DFT results

| Compound | Space group | Method | Conventional cell volume [Å³] | Number of formula units Z | Volume per atom [Å³] |
|---|---|---|---|---|---|
| NbSe2Br2 | C2/m, monoclinic | HSE06+D3 | 523.0 | 4 | 26.15 |